{"formula": "MgCrO4", "sg": "Cmcm", "xc": "PET-OMAD-S (machine-learned potential)", "lowest optical phonon at the zone centre (negative if imaginary) [cm⁻¹]": 125.2, "mean linear thermal expansion coefficient at 300 K [10⁻⁶/K]": 12.76, "mean Grüneisen parameter at 300 K": 0.947, "heat capacity at constant pressure at 300 K [J/(mol K)]": 108.30, "entropy at 298.15 K [J/(mol K)]": 105.78}
{"formula": "La3Ru2Sn2", "sg": "No. 71", "xc": "r²SCAN", "energy above hull [meV/atom]": 91, "cohesive energy [eV/atom]": 4.97, "states at Fermi level [per eV per atom]": 0.69, "unenhanced Sommerfeld coefficient [mJ/(mol K²)]": 11.41, "density [g/cm³]": 7.30, "formation energy with spin-orbit coupling [eV/atom]": -0.560}
{"formula": "NdTiGe", "sg": "No. 129", "case": "(001) slab, 7.8 Å thick film", "xc": "PBEsol+DMFT", "electronic heat capacity coefficient γ [mJ/(mol K²)]": 11.790}
{"formula": "NiBi", "sg": "No. 63", "xc": "PBEsol+DMFT", "electronic heat capacity coefficient γ [mJ/(mol K²)]": 3.750}